r2SCAN+rVV10 gives HgSnSe [Cmme] a longest Hg bond length in the first coordination shell of 3.518 angstrom.